Simulation summary

With DFT (PBEsol), we obtain for NaLiCdI₄ [P2/m] a cell volume V of 229.8 Å³ and a number of formula units Z of 1.
Calculations on BaSrS2O6 [R-3] with hybrid DFT (HSE06) yield a unit-cell volume (hexagonal axes) of 515.6 Å³ and a number of formula units Z of 3.